DFT results

amorphous Ge₇Se₆₉S₂₄ | r²SCAN with HSE06's shift (remark: a learned potential made the glass; this method failed a lab check: Tauc gap, between like materials) | computed Tauc band gap 1.75 eV
RbC₂O₂ (space group C2/m, monoclinic) | PBEsol | heat of formation -1.08 eV per atom